Computed values

crystal; symmetry; case; theory; result
I-42d CuAlS2 (101) on top of F-43m YPtSb (110); -; -; r2SCAN+rVV10 with HSE06 band edges; "valence-band edge of CuAlS2 above that of YPtSb -1.62 eV; conduction-band edge of CuAlS2 above that of YPtSb 0.87 eV"
La2Pd3Zn4Sn; P-4m2, tetragonal; -; r²SCAN; "5d-projected electron count per La site in the occupied bands 2.3; centre of gravity of the occupied La 5d states with respect to the Fermi energy -2.37 eV; 4f-projected electron count per La site in the occupied bands 0.2; centre of gravity of the occupied La 4f states with respect to the Fermi energy -1.75 eV; 4d-projected electron count per Pd site in the occupied bands 9.5; centre of gravity of the occupied Pd 4d states with respect to the Fermi energy -3.21 eV"
Ir3In2S2; R-3m, rhombohedral; -; r²SCAN; N(EF) including spin-orbit coupling 0.62 per eV per atom
AgH2F3; C2/c, monoclinic; -; HSE; calculated band gap Eg 4.3 eV
Zr0.875Ru0.125O2; P21/c, monoclinic; random solid solution; r²SCAN; "mean separation between nearest-neighbor zirconium and oxygen atoms 2.16 angstrom; mean separation between nearest-neighbor ruthenium and oxygen atoms 2.16 angstrom"
C13H12N4O3S; P21/m; -; r2SCAN+rVV10; "average Bader charge of C 0.57 e; average Bader charge of H 0.09 e; average Bader charge of O -1.22 e; average Bader charge of N -1.28 e; average Bader charge of S 0.35 e"
RbNaReBr6; P-31c, trigonal; -; r2SCAN+rVV10; "Vzz(Rb) -1.42 ×10²¹ V/m²; EFG asymmetry parameter η at the Rb site 0.00; magnitude of the Rb quadrupole coupling constant 4.59 MHz; Rb NQR frequency ν_NQR (highest line) 2.30 MHz; Vzz(Na) 0.33 ×10²¹ V/m²; EFG asymmetry parameter η at the Na site 0.01"
Cu2PtAl; I-4m2; -; r²SCAN; "L* (CIELAB colour) 82; a* 2; CIELAB yellow-blue coordinate b* 12; chroma C* 12"